tetragonal SrRuFeGe₂ (No. 119), Ga substitutional on Ge (Ga_Ge), 25% Ga-doped
functional: HSE06 hybrid DFT
mean density of states in a window of roughly ±0.4 eV centred on EF: 0.289 states/eV per atom
electron spin polarization in an energy window around EF: 8.51 %
net spin magnetization integrated over the cell: 5.171 Bohr magnetons
largest local spin magnetic moment μ_spin: 3.054 Bohr magnetons

tetragonal Ba₂Nb₅O₉ (No. 123), F substitutional on O (F_O) (site 4 of 4), substituted fraction x = 1/18
functional: r2SCAN meta-GGA
mean density of states in a window of roughly ±0.4 eV centred on EF: 0.232 states/eV per atom

cubic W₄Ta₃Mo₉ (No. 221), biaxially strained by +2.4% in the (110) plane
functional: GGA-PBEsol
mean density of states in a window of roughly ±0.4 eV centred on EF: 0.478 states/eV per atom
E(ε) − E(0): 23.02 meV/atom
⟨σ∥⟩ (tension positive): 9.828 GPa

hexagonal MgAuIn (No. 189), neutral missing Au atom (V_Au) (next to 3 In and 6 Mg), calculated in a cell of 27 atoms
functional: SCAN+rVV10
mean density of states in a window of roughly ±0.4 eV centred on EF: 0.310 states/eV per atom